First-principles data

glassy Al-Hf-O-N (cation ratio Al:Hf = 56:44, N/(N+O) = 0.05) by r2SCAN+rVV10 (remark: a learned potential made the glass) => density ρ 6.49 g/cm³
Sc4ZrAg (space group P4/mmm) by DFT (r2SCAN) => density ρ 4.56 g/cm³
Sr2TmTaO6 (space group P21/c) by DFT (r2SCAN) => density ρ 7.47 g/cm³, E_hull (compound itself excluded from the hull) -57 meV per atom
Fe3Zn (space group R-3m) by DFT-PBEsol => density ρ 8.881 g/cm³, nearest-neighbor distance averaged over all atoms 2.426 Å, unit-cell parameter a 2.479 Å, lattice parameter c 24.55 Å, ⟨d⟩ from the Fe site to its 12 NNs 2.473 Å